Computed values

* Rb2CaCl4 (I4/mmm): PET-MAD-S 1.6 (machine-learned potential) ΔHf -2.48 eV per atom
* cesium rubidium sodium antimonide Cs₃RbNa₂Sb₂ (P3m1): DFT-PBEsol ΔHf -0.43 eV per atom
* Be2W3O8 (P63mc): DFT-r2SCAN ΔHf -2.27 eV per atom
* Cd₅Mg₃S₇Te (Cm): DFT-r2SCAN ΔHf -1.06 eV per atom
* Ba₂Mn(PO₄)₂ (P2₁/c): r2SCAN+U ΔHf -2.98 eV per atom
* indium gallium aluminum arsenide InGaAlAs₃ (Pmm2): DFT-r2SCAN ΔHf -0.48 eV per atom
* GeSi₃ (Cmme): DFT-HSE06 ΔHf 0.12 eV per atom
* palladium germanide Pd₂Ge (Pnma): DFT-r2SCAN ΔHf -0.51 eV per atom
* cesium iron palladium bromide CsFe₂PdBr₈ (P1): r2SCAN+U+rVV10 ΔHf -0.82 eV per atom
* BaSrZn₂SiGe (P3m1): PET-MAD-S 1.6 (machine-learned potential) ΔHf -0.57 eV per atom
* Ba2Zn2TiN4 (P42/mcm): r2SCAN+rVV10 ΔHf -0.83 eV per atom
* silver tin bismuth antimonide Ag₁₂Sn₂BiSb (I4/mmm): DFT-PBEsol ΔHf 0.00 eV per atom
* Y2ScCu4Ge4 (Immm): DFT-r2SCAN ΔHf -0.65 eV per atom
* Sc₂PtGa intermetallic (P4/mmm): MACE-MPA-0 (machine-learned potential) ΔHf -0.92 eV per atom
* defect chalcopyrite zinc aluminum telluride: r2SCAN+rVV10 ΔHf -0.55 eV per atom
* Hg₉(AsO₄)₄ (R3c): r2SCAN+rVV10 ΔHf -0.92 eV per atom
* indium tin selenide InSnSe₃ (P3̄1m): rMS-RPBEl (remark: doubtful: it includes the strain energy of another functional's geometry) ΔHf -0.30 eV per atom
* tetragonal thallium indium ditelluride: r2SCAN+rVV10 ΔHf -0.48 eV per atom
* Ba2LaAuO6 (Fm-3m): DFT-r2SCAN ΔHf -2.26 eV per atom
* BeCdSi2As4 (I-4): DFT-PBEsol ΔHf -0.12 eV per atom
* Ga₁₆Ge₇SiS₈ (I4̄): r2SCANh ΔHf -0.39 eV per atom
* La₂PtZnIn intermetallic (P2₁/m): DFT-r2SCAN ΔHf -0.82 eV per atom
* C₁₂H₁₂CuN₂O₂S (P1̄): r2SCAN+rVV10 ΔHf -0.11 eV per atom
* Ti₄Al₂ON (P3̄m1): DFT-r2SCAN ΔHf -1.44 eV per atom